DFT results

Ag1 Cd1 Cu1 Se4 Si1 (space group I4̄, no. 82) by SCAN0 → unit-cell volume (16 atoms) 378.5 Å³
Ba2 S3 (space group I4₁md, no. 109) by PBEsol → unit-cell volume 555.9 Å³, number of formula units Z 4
I2 S2 Sr3 (space group R3̄m, no. 166) by r2SCAN+rVV10 → unit-cell volume (hexagonal axes, 21 atoms) 709.4 Å³
Cs1 La2 Na1 O4 (space group P6̄m2, no. 187) by MS-PBEl → unit-cell volume 153.8 Å³, number of formula units Z 1
Nb2 S5 (space group I4/mmm, no. 139) by SevenNet-l3i5 (machine-learned potential) → unit-cell volume (14 atoms) 495.6 Å³
K2Li3MnO4 (space group P42/nnm) by r2SCAN+U → unit-cell volume (20 atoms) 260.4 Å³, volume per atom 13.02 Å³
Ac1 La1 S2 Se2 Tl2 (space group P2/m, no. 10) by r2SCAN-L → unit-cell volume (Z = 1) 255.2 Å³
C4 Si3 W1 (space group P3m1, no. 156) by GFN1-xTB (tight binding) → unit-cell volume (Z = 1) 95.07 Å³
Se7 Sn1 Zn6 (space group I4/mmm, no. 139) by PBE → unit-cell volume 576.7 Å³, number of formula units Z 2, volume per atom 20.60 Å³
As3 Ga2 In4 N3 (space group P3m1, no. 156) by vdW-DF3-opt2 → unit-cell volume (Z = 1) 241.0 Å³
Ge1 Hf1 S1 (space group P4/nmm, no. 129) by PBEsol → unit-cell volume (Z = 2) 101.2 Å³, volume per atom 16.86 Å³
Sc6Co2NiPt3 (space group I4mm) by PBEsol → unit-cell volume (24 atoms) 387.2 Å³
SrNaN (space group Cmcm) by r2SCAN → unit-cell volume (12 atoms) 214.3 Å³
Mn1 Pt6 Sc5 (space group Immm, no. 71) by r2SCAN → unit-cell volume (Z = 2) 415.0 Å³
Mo₂AlC MAX phase (space group P6₃/mmc, no. 194) by r2SCAN+SOC → unit-cell volume 105.6 Å³, number of atoms in the cell 8
NbZrN (space group P4/nmm) by AM05 → unit-cell volume (6 atoms) 86.64 Å³
ThSi2-type barium digermanide (space group I4₁/amd, no. 141) by r2SCAN → unit-cell volume 338.8 Å³, number of formula units Z 4
Au2 Fe1 Sb1 (space group I4/mmm, no. 139) by SevenNet-l3i5 (machine-learned potential) (remark: not the ground state; doubtful: it relaxed to a cell whose proportions differ from the given one's by over 8%) → unit-cell volume (Z = 2) 145.1 Å³
InSb (space group P42/mnm) by PBEsol → unit-cell volume (8 atoms) 293.4 Å³
Be1 Hg1 Te3 Zn1 (space group Imm2, no. 44) by MACE-MPA-0 (machine-learned potential) → unit-cell volume 353.3 Å³, number of formula units Z 2
Al1 C4 Si1 Zr6 (space group P6̄m2, no. 187) by PET-MAD-S 1.6 (machine-learned potential) → unit-cell volume 187.8 Å³, number of formula units Z 1
Ca3 Ga9 Ge2 (space group Immm, no. 71) by r2SCAN → unit-cell volume 560.0 Å³, number of formula units Z 2
Ge4SeS3 (space group Pm-3m) by PET-OMat-S (machine-learned potential) → unit-cell volume 166.9 Å³, number of atoms in the cell 8
Al1 Cd1 In1 S4 (space group R3m, no. 160) by PBE+D3(BJ) → unit-cell volume (hexagonal axes, Z = 3) 477.7 Å³